DFT results

Cu₃NbSeS₃(112̄0) surface [R3m, no. 160], outermost layer a half-occupied layer of Cu₂S₂, subsurface CuNbSeS, from the bulk band edges | r2SCAN | surface electron affinity (EA) 3.2 eV
BaPdO₃(101̄0) surface [P6₃mc, no. 186], 9.8 Å film | LDA | surface electron affinity (EA) 2.2 eV
YCrSeO₆(101̄2) surface [P3̄1c, no. 163], outermost layer O, subsurface 2 O, O, CrSe and 2 O, from the bulk band edges | HSE06 | surface electron affinity (EA) 3.8 eV
Sr₂AlMoO₆(110) surface [I4/mmm, no. 139], outermost layer a half-occupied layer of Sr₂O₂, subsurface AlMoO₄ and Sr₂O₂, from the bulk band edges | HSE06 | surface electron affinity (EA) 1.3 eV
KLiS(100) surface [P4/nmm, no. 129], 4.3 Å film | LDA | surface electron affinity (EA) 1.5 eV
Li₆S₂Se(101) surface [I4/mmm, no. 139], 11.9 Å film | r2SCAN | surface electron affinity (EA) 1.4 eV
Ba3Sc2O5F2 [I4/mmm], (001) surface, ending in F over Ba, from the bulk band edges | r2SCAN | surface electron affinity (EA) -0.9 eV
BaSiTe3 [P-1], (100) surface, 22.6 Å film | HSE06 | surface electron affinity (EA) 3.3 eV
AgCd2InSe4 [I-42m], (110) surface, ending in Cd2Se2 over AgInSe2, from the bulk band edges | HSE06 | surface electron affinity (EA) 5.0 eV
Fr2Ni3S4 [Fmmm], (110) surface, 10.1 Å film | HSE06 | surface electron affinity (EA) 3.0 eV
CaMgSbI, 2D form, two layers, turned 180°, I over I | HSE06+D3 | electron affinity (EA) 3.5 eV
ScBiTe3 [R3m], sheet, 2 layers | rVV10 (remark: doubtful) | surface electron affinity (EA) 5.7 eV
YAlSe3 [Pm], (20-1) surface, ending in AlSe (out of AlSe2) over Se, from the bulk band edges | r²SCAN+rVV10 | surface electron affinity (EA) 4.4 eV
Mg₂Ga₂S₂Se₃ [P3̄m1, no. 164], 2D form, 1 layer | HISS | surface electron affinity (EA) 3.4 eV
HfSn₂S₆ [C2/m, no. 12], 2D form, 1 layer | rev-vdW-DF2 | surface electron affinity (EA) 5.8 eV
ordered Ga₀.₅Al₀.₅Se₀.₅S₀.₅, 2D form, two layers, parallel, Se over Se | r²SCAN-L (remark: doubtful) | electron affinity (EA) 3.3 eV